Q: What does DFT (r2SCAN) give for the (100) surface plane of Ba2NiOsO6 (space group Fm-3m) (NiOsO4 termination above Ba2O2)?
A: The work function Φ is 5.04 eV.

Q: What does DFT (LDA) give for the (10-10) surface of Sc2AsS (space group R-3m) (10.8 Å film)?
A: The work function Φ is 3.99 eV.

Task: estimate the r²SCAN+rVV10 result for the (151) surface of ScGe2 (space group Cmcm).
Answer: work function Φ 3.70 eV

Q: What does DFT (r2SCAN) give for the (001) surface plane of Re3Ni2Ir (space group Pmma) (no spin)?
A: The work function Φ is 5.12 eV.

Q: What does HISS give for the (110) surface plane of Au2GaSb (space group I-42d) (8.0 Å film) (remark: doubtful: the cells may differ in a second way, such as a distortion that only some of them made, so their differences needn't come from the stated change)?
A: The work function Φ is 4.94 eV.

Task: estimate the DFT (LDA) result for a (110)-oriented film of TiTaWAl (about 12 Å thick, with Ag for the outermost Al).
Answer: work function Φ 4.88 eV

Q: What does DFT (r2SCAN) give for the (110) surface plane of Ta3In (space group Fm-3m)?
A: The work function Φ is 4.52 eV.

Q: What does DFT (r2SCAN) give for the (01-12) surface plane of Nb2Zn3Al (space group R-3m) (half a plane of Nb termination above ZnAl)?
A: The work function Φ is 4.15 eV.